{"compound": "MnAu5", "space_group": "P-62m", "method": "r²SCAN", "cell volume (6 atoms) [Å³]": 103.5}
{"compound": "Pt5Hf4SnS20", "space_group": "P2/m", "method": "r²SCAN+rVV10", "cell volume [Å³]": 619.5, "number of formula units Z": 1}